DFT results

V3Mo3Ge2Si [#189] / HSE12s / density of states within about 0.2 eV of the Fermi energy 0.264 states/eV per atom
WPt5 [P-62m], +2% uniaxial strain along [1-100] / r²SCAN+SOC / density of states within about 0.2 eV of the Fermi energy 0.986 states/eV per atom / strain energy per atom 4.598 meV atom⁻¹ / uniaxial stress (tension positive) 4.586 GPa
AuZn2Ag [#123] / DFT-PBEsol / density of states within about 0.2 eV of the Fermi energy 0.240 states/eV per atom / Fermi-surface average of v_F 13.61 10⁵ m/s / shear modulus (VRH average) 25.14 GPa / VRH-averaged elastic modulus E 70.72 GPa / single-crystal elastic constant C11 132.6 GPa / single-crystal elastic constant C12 124.1 GPa
Mg2Ag3Cd3 [#187] / DFT-PBEsol / density of states within about 0.2 eV of the Fermi energy 0.300 states/eV per atom
Mg3AuN [#221] / r²SCAN+SOC / density of states within about 0.2 eV of the Fermi energy 0.245 states/eV per atom
In2Ge [Fm-3m] / DFT (LDA) (remark: doubtful) / density of states within about 0.2 eV of the Fermi energy 0.224 states/eV per atom / Fermi-surface average of v_F 9.193 10⁵ m/s
Zn2Ga [#164] / DFT-HSE06 (remark: doubtful: the k-mesh, or the interpolation on it, may be too coarse) / density of states within about 0.2 eV of the Fermi energy 0.207 states/eV per atom / Fermi-surface average of v_F 12.35 10⁵ m/s
CaSr4 [R-3m] / r²SCAN+SOC / density of states within about 0.2 eV of the Fermi energy 1.530 states/eV per atom